According to r2SCAN meta-GGA, TiTaC2 (space group P4/mmm, No. 123) has a conventional cell volume (4 atoms) of 42.60 Å³.
At the MACE-MPA-0+D3(BJ) (machine-learned potential) level, ZrPtSn (space group F-43m) shows a conventional cell volume (Z = 4) of 255.7 Å³.
At the MACE-MPA-0 (machine-learned potential) level, Hf3Pt2Ag3 (space group P-62m) shows a conventional cell volume (Z = 1) of 154.1 Å³ and a volume per atom of 19.27 Å³.
At the r2SCAN+rVV10 level, Hg4Br (space group C2/m, No. 12) shows a unit cell volume (Z = 2) of 269.5 Å³ and a volume per atom of 26.95 Å³.
According to r2SCAN meta-GGA, TiMoN (space group P4/nmm, No. 129) has a conventional cell volume (6 atoms) of 70.68 Å³.
At the r2SCAN meta-GGA level, Tc2Be3Zn (space group P63/mmc, No. 194) shows a unit cell volume (12 atoms) of 126.4 Å³.
According to GGA-PBE, Al3InN4 (space group P3m1, No. 156) has a unit cell volume (8 atoms) of 95.22 Å³ and a volume per atom of 11.90 Å³.
According to GGA-PBEsol, Sb2OSe2 (space group Cmc21) has a conventional cell volume of 455.4 Å³ and a number of atoms in the cell of 20.
At the GGA-PBEsol level, TiCuIn (space group P63/mmc, No. 194) shows a unit cell volume (6 atoms) of 96.95 Å³.
At the r2SCAN meta-GGA level, Ba2ThS6 (space group P42/nmc, No. 137) shows a volume of the conventional unit cell of 492.8 Å³ and a number of formula units Z of 2.
According to r2SCAN+rVV10, Cr6AlSi (space group P4/mmm, No. 123) (remark: doubtful) has a unit-cell volume of 100.8 Å³, a number of atoms in the cell of 8 and a volume per atom of 12.60 Å³.
At the GGA-PBE level, PdPtAl (space group Pnma, No. 62) shows a cell volume (12 atoms) of 177.8 Å³ and a volume per atom of 14.82 Å³.
According to SevenNet-l3i5 (machine-learned potential), Ga2AlSb3 (space group Imm2, No. 44) has a unit-cell volume of 357.2 Å³ and a number of formula units Z of 2.
At the GGA-PBEsol level, TaRh2Zn (space group I4/mmm) shows a cell volume V of 114.5 Å³ and a number of atoms in the cell of 8.
At the HSE06 hybrid DFT level, Sr2GaNbO6 (space group I4/m) shows a volume of the conventional unit cell of 244.0 Å³ and a number of formula units Z of 2.
At the PET-OMat-S (machine-learned potential) level, CrNi5 (space group Cmmm) shows a unit cell volume (12 atoms) of 130.3 Å³.